Simulation summary

crystal; symmetry; theory; electronic heat capacity coefficient γ [mJ/(mol K²)]
Hf2Nb2CN3; P-3m1; PBEsol+DMFT; 6.576